triclinic Cu1 Gd3 O6 (P1̄, #2) (double counting: following, bands: r2scan, kelvin: 600) was studied in r²SCAN+DMFT at 600 K with no U on the anions, paramagnetic, where its paramagnet's largest lasting local moment along one axis by DMFT equals 0.00 μB and its largest instantaneous local moment along one axis by DMFT equals 0.74 μB.